Q: What does DFT-r2SCAN give for rhombohedral ZrPt₄Al₃ (R-3m, #166)?
A: The worst-axis ρ0λ is 21.2 ×10⁻¹⁶ Ω m².

Q: What does DFT-r2SCAN give for hexagonal Ca₂Au₆Ge₃ (P-62m, #189)?
A: The worst-axis ρ0λ is 31.8 ×10⁻¹⁶ Ω m².